Re2SbO6 [C2/c, monoclinic] was studied in DFT-HSE06, where its calculated band gap equals 0.00 eV.
orthorhombic CaSc2O4(001) deposited on cubic FeSi(100) was studied in r2SCAN+rVV10, where its ideal work of separation equals 1.57 J/m2, its shortest nearest-neighbor distance across the interface equals 1.81 Å and its interface dipole barrier equals -1.26 eV.
Rb2LiLa(BO3)2 [P2_1/c, monoclinic] was studied in DFT-r2SCAN, where its Rb 4p orbital occupancy per atom equals 5.9, its occupied Rb 4p band center relative to the valence band maximum equals -9.46 eV, its La 5d orbital occupancy per atom equals 1.1, its occupied La 5d band center relative to the valence band maximum equals -2.47 eV, its La 4f orbital occupancy per atom equals 0.2 and its occupied La 4f band center relative to the valence band maximum equals -1.57 eV.
Ag2Al2Se2TeS [P1] (at 4 GPa) was studied in DFT-PBEsol, where its low-frequency dielectric constant equals 10.3.
Within TM, a neutral O vacancy (site 2 of 3) in BaZrSiO5 [C2/c] (32-atom cell, from the pure elements) (remark: doubtful: it includes the strain energy of another functional's geometry) is found to have a defect formation enthalpy ΔH_f of 6.08 eV.
Within vdW-DF3-opt2, Mo2S3 [P21/m] is found to have a magnetization M of 0.00 μ_B/atom.
orthorhombic Sr2Si(001)/orthorhombic Bi2TeO6(010) was studied in r2SCAN+rVV10 with HSE06 band edges, where its valence-band edge of the film above that of the substrate equals 2.13 eV and its conduction-band edge of the film above that of the substrate equals -0.04 eV.
CaYO2Cl [C2/m, monoclinic] was studied in DFT-r2SCAN, where its energy above the convex hull equals 29 meV per atom, its cohesive energy per atom equals 6.02 eV/atom and its crystal density equals 3.45 g/cm^3.